DFT results

When Li on Mg's site in MgGa2SiAs4 in I-42m is calculated with r²SCAN with HSE06 band edges (remark: further charges may be stable), the transition level above valence band (0/-1) is 0.15 eV and the transition level below conduction band (0/-1) is 1.40 eV.

We ran HSE06 hybrid DFT on Sm on Mg's site in MgBeSn2As4 in I-4 (remark: 4f levels left out) and found that its transition level above valence band (+1/0) is 1.26 eV and its transition level below conduction band (+1/0) is 0.01 eV.